Simulation summary

[r2SCAN+rVV10] BrClCo2Te2 (Pmm2, No. 25): ρλ along the worst axis = 788 ×10⁻¹⁶ Ω m²